Calculated properties

Task: estimate the r²SCAN result for Pb$_4$BaS$_5$ [Immm].
Answer: volume of the conventional unit cell (Z = 2) 558.3 Å³

Task: estimate the GFN1-xTB (tight binding) result for diamond cubic tin.
Answer: volume of the conventional unit cell 275.4 Å³, number of atoms in the cell 8 and volume per atom 34.43 Å³